## a-Si0.93Sr0.07O1.93
r2SCAN+rVV10 results
remark: a learned potential made the glass; the cells have voids
electronic dielectric constant: 2.21
static dielectric constant: 4.56

## Ti3Cr3Si5 (#12)
r2SCAN results
states at the Fermi level per eV per atom of its element (Ti 3d): 0.74
states at the Fermi level per eV per atom of its element (Cr 3d): 0.95
states at the Fermi level per eV per atom of its element (Si 3p): 0.088

## NaPuW2O8 (I-4)
r2SCAN results
elastic constant (C16): 19.6 GPa

## Zn2SnO4 (#65), point defect Eu(Zn), defect formation energy minimized over growth conditions
r2SCAN with HSE06 band edges results
remark: further charges may be stable
formation energy with Fermi level at valence band top (charge +1): -1.14 eV

## BaSr2Ag2Sn2 (#166), 119Sn Mössbauer spectrum
r2SCAN results
isomer shift against CaSnO3 or SnO2 (Sn): 1.84 mm/s
quadrupole splitting (Sn): -0.01 mm/s
field gradient Vzz (Sn): 0.129 ×10²¹ V/m²
field gradient's asymmetry (Sn): 0.00

## Ca2AlSi3 (#44)
r2SCAN results
colour CIELAB (L*): 69
colour CIELAB (a*): 5
colour CIELAB (b*): 1
colour CIELAB (C*): 6

## CaMgP2Se6 (#146), two-dimensional (2D) nanosheet, 1-layer
HSE06+BSE results
binding energy of the lowest direct exciton: 0.943 eV
energy of the lowest bright exciton: 2.622 eV

## IrTe3 (#29)
r2SCAN+rVV10 results
calculated band gap: 0.00 eV